Computed values

Sc₁₅RhMo₈O₄₈ [Fmm2] / r2SCAN meta-GGA / magnetic moment 0.00 μB per formula unit
NiFeF₆ [C2/m] / r2SCAN+U / total magnetic moment 2.0 μB/formula unit
Re2P [Pnma] / r2SCAN meta-GGA / magnetic moment 0.00 μB/formula unit
CoWF₆ [R3̄] / r2SCAN meta-GGA / net moment m per formula unit 1.00 μ_B
Hf₂TaBe₂Ge₂ [Immm] / r2SCAN meta-GGA / magnetic moment 0.00 μB/formula unit
CoSnAs [Pmn2₁] / r2SCAN meta-GGA / magnetic moment 0.00 μB/formula unit
Cs₂Os₂Mo₆O₂₇ [P3̄] / r2SCAN+U / net moment 0.00 μB/formula unit
Li₅C₁₆F₃ [P321] / r2SCAN meta-GGA / total magnetic moment 0.00 μB/formula unit
SrCaSiS4 [Pnma] / r2SCAN meta-GGA / magnetic moment 0.00 μB/formula unit
CsLiMoBr6 [C2] / r2SCAN+U+rVV10 / total magnetic moment per formula unit 2.00 μB
BaAg₈ [Cmcm] / DFT (PBEsol) / net moment 0.00 μB/formula unit
Zr₂SnMoTe₈ [P2/m] / HSE06 hybrid DFT (remark: not the ground state) / net moment m per formula unit 1.51 μ_B